First-principles data

crystal & space group & functional & result \\
\hline
O3ReSr & C2/m & r²SCAN & E above hull 0.0 meV per atom; atomisation energy per atom 5.95 eV atom⁻¹; ρ 6.98 g/cc; spin-orbit-corrected formation energy per atom -2.361 eV atom⁻¹ \\
Rb2ZrCl2F4 & C2/m & r²SCAN & first-neighbor distance r(Zr–F) 2.00 angstrom; first-neighbor distance r(Zr–Cl) 2.53 angstrom; first-neighbor distance r(Rb–F) 2.87 angstrom \\